Calculated properties

ZrSe3 (Cmcm), at 2 GPa by r²SCAN+D3(BJ) → longest distance from Zr to its first shell of neighbours 2.840 Å, change in volume -4.808 %